orthorhombic Ag2Sc5Si8 [Imm2] by r2SCAN -> net magnetic moment per formula unit 0.00 μB